- Ga2AgAu2Ni3 in Amm2: PET-OMat-S (machine-learned potential) cell volume V (16 atoms) 233.0 Å³, volume per atom 14.57 Å³
- Cu2CaSiTe4 in I-42m: HSE cell volume V 477.5 Å³, number of atoms in the cell 16
- NaLi2ScBr6 in C2: r2SCAN+rVV10 cell volume V 522.6 Å³, number of atoms in the cell 20
- Cu2CaGeTe4 in I-42m: HSE cell volume V (Z = 2) 489.9 Å³, volume per atom 30.62 Å³
- Zn4AuPt2 in Cmmm: r²SCAN cell volume V 221.5 Å³, number of formula units Z 2, volume per atom 15.82 Å³
- CdSbS2Br in C2/m: PET-OMat-S+D3(BJ) (machine-learned potential) cell volume V (20 atoms) 483.0 Å³
- OsU2B6 in Pbam: r²SCAN cell volume V 384.8 Å³, number of formula units Z 4
- Ti3O5 in Immm: r2SCAN+rVV10 cell volume V 169.9 Å³, number of atoms in the cell 16
- Cd2Rb3Cl2F5 in I4/mmm: r²SCAN cell volume V 499.4 Å³, number of formula units Z 2, volume per atom 20.81 Å³
- Co2IrNb in P4/mmm: HSE cell volume V (Z = 1) 50.68 Å³, volume per atom 12.67 Å³
- LiInSe2 in Pna21: GGA-PBE cell volume V 434.0 Å³, number of formula units Z 4
- double perovskite YBa2SbO6 in Fm-3m: r²SCAN cell volume V 600.0 Å³, number of atoms in the cell 40
- Al2HgZnSr in Cmcm: MS-B86bl cell volume V 443.5 Å³, number of formula units Z 4
- Al9PdCoEu in P-6m2: SevenNet-l3i5 (machine-learned potential) cell volume V (Z = 1) 218.8 Å³
- Fe2LaSi2 in I4/mmm: r²SCAN cell volume V (10 atoms) 171.5 Å³, volume per atom 17.15 Å³
- TiF2 in R3m: HSE06+D3 cell volume V (hexagonal axes, 9 atoms) 103.5 Å³
- TaAlMg2O6 in Fm-3m: GGA-PBEsol cell volume V (Z = 4) 434.4 Å³
- In7P2As3Sb2 in R3m: PET-MAD-S 1.6 (machine-learned potential) cell volume V (hexagonal axes) 1233 Å³, number of formula units Z 3
- WRuCN in Amm2: SevenNet-0 (machine-learned potential) cell volume V (Z = 4) 172.8 Å³, volume per atom 10.80 Å³
- Sc2Pd4GaGe in P4/mmm: r²SCAN cell volume V 127.4 Å³, number of atoms in the cell 8
- TaPO5 in P4/nmm: GGA-PBEsol cell volume V (14 atoms) 166.5 Å³
- ReSSe in R3m: PBE+D3(BJ) cell volume V (hexagonal axes) 160.9 Å³, number of formula units Z 3, volume per atom 17.88 Å³
- ordered Ge0.125Si0.875C in P3m1: GGA-PBE cell volume V (16 atoms) 172.4 Å³
- Mo3Ga2O12 in Pbcn: r²SCAN cell volume V (Z = 4) 1085 Å³
- TlInCdGeSe4 in I222: LDA cell volume V 394.7 Å³, number of atoms in the cell 16
- Ti2PbCaO6 in P4mm: MACE-MPA-0 (machine-learned potential) cell volume V 136.6 Å³, number of atoms in the cell 10
- δ-MoN in P63mc: r²SCAN cell volume V (Z = 8) 161.4 Å³
- NdHg in Pm-3m: GGA-PBEsol cell volume V (2 atoms) 53.87 Å³, volume per atom 26.93 Å³
- YTiInAl in P4mm: r2SCAN+D3(BJ)-ATM (remark: not the ground state) cell volume V 84.39 Å³, number of atoms in the cell 4
- SnS2 in Ibam: r2SCAN+rVV10 cell volume V (12 atoms) 348.1 Å³
- IrMgSc2 in Fm-3m: r²SCAN cell volume V 296.5 Å³, number of formula units Z 4
- WFe2Cu2S5 in Cmcm: r2SCAN+rVV10 cell volume V (Z = 4) 654.0 Å³, volume per atom 16.35 Å³